DFT results

With DFT-r2SCAN, we obtain for Ir$_{2}$PdPtFe$_{6}$ (P4mm) (remark: not the ground state; doubtful: it relaxed to a cell whose proportions differ from the given one's by over 8%) a unit cell volume (Z = 1) of 134.2 Å³.